{"compound": "Hf4RuRh3", "space_group": "I4/mmm", "method": "r²SCAN", "mean Bader basin volume V_Bader of Hf [Å3]": 13.2, "mean Bader basin volume V_Bader of Ru [Å3]": 21.2, "mean Bader basin volume V_Bader of Rh [Å3]": 21.0}
{"compound": "C10H12CdN10O12", "space_group": "#2", "method": "r²SCAN+rVV10", "nearest-neighbour spacing d(C–C) [Å]": 1.39, "Cd–O nearest-neighbor distance [Å]": 2.25}
{"compound": "CdAlSbSe", "space_group": "#160", "system": "N atom occupying an Al lattice site", "method": "the study of a defect in HSE06 (with r²SCAN's lattice and size correction)", "donor ionisation energy EC − ED calculated with HSE06 [eV]": 1.18, "defect acceptor charge transition level (CTL) relative to EV from the HSE06 hybrid functional [eV]": 1.16, "HSE06 trap depth of the deepest defect level, relative to the nearest band edge [eV]": 0.12}
{"compound": "Ho2HgO4", "space_group": "#12", "system": "at 300 K", "method": "r²SCAN", "median mean free path of heat carriers [nm]": 51, "median vg of heat-carrying phonons [km/s]": 2.1, "median relaxation time of heat-carrying phonons [ps]": 20}
{"compound": "CaZnGe", "space_group": "#62", "method": "HSE", "calculated band gap Eg [eV]": 0.0}
{"compound": "chalcopyrite Ga2AsP", "space_group": "#122", "system": "C atom occupying a P lattice site", "method": "HSE", "charge-state transition level (0/−1) referenced to the VBM [eV]": 0.04, "charge-state transition level (0/−1) under the CBM [eV]": 2.02}
{"compound": "In2Ga2P3As", "space_group": "#156", "method": "PET-MAD-S 1.6 (machine-learned potential)", "E_f [eV/atom]": -0.4}
{"compound": "CsK5O", "space_group": "C2/c", "method": "HSE", "calculated band gap Eg [eV]": 0.0}
{"compound": "Nb3WCo2Ge3", "space_group": "#38", "method": "SevenNet-l3i5 (machine-learned potential)", "compression modulus [GPa]": 198}
{"compound": "Hg3ZnS4", "space_group": "P-43m", "system": "S on Hg's site", "method": "HSE", "charge-state transition level (+2/+1) referenced to the VBM [eV]": 0.01, "charge-state transition level (+2/+1) under the CBM [eV]": 1.03, "charge-state transition level (+1/0) referenced to the VBM [eV]": 0.54, "charge-state transition level (+1/0) under the CBM [eV]": 0.50}
{"compound": "R-3c LaCuO3(10-14) on F-43m AlP(110)", "method": "r²SCAN+rVV10", "shortest interatomic distance across the interface [Å]": 1.63, "potential step due to the interface dipole [eV]": 0.960}
{"compound": "BiTeI", "space_group": "#11", "system": "Sn atom occupying a Bi lattice site, in equilibrium with the phases into which the crystal would decompose", "method": "r²SCAN+rVV10 with HSE06 band edges", "formation energy at the VBM for charge state +1 [eV]": 0.13, "formation energy at the VBM for charge state 0 [eV]": 0.64, "formation energy at the VBM for charge state -1 [eV]": 1.39}
{"compound": "NbSnSb", "space_group": "#69", "method": "r²SCAN", "optical dielectric constant (real part, 633 nm)": 16, "ε2 at 633 nm": 23}
{"compound": "WOF4", "space_group": "#79", "method": "r²SCAN+rVV10", "⟨q_Bader⟩(W) [e]": 3.36, "⟨q_Bader⟩(O) [e]": -0.96, "⟨q_Bader⟩(F) [e]": -0.60}
{"compound": "SrCu2GeS4", "space_group": "P3221", "method": "r²SCAN", "K/G": 1.96, "compressional wave velocity [km/s]": 5.10, "sound velocity vT (shear mode) [km/s]": 2.81, "average acoustic velocity [km/s]": 3.13, "θD [K]": 340, "theoretical minimum κL [W m-1 K-1]": 0.79}
{"compound": "GaAl2Sb3", "space_group": "#31", "method": "r²SCAN", "cell volume per atom [Å3/atom]": 29}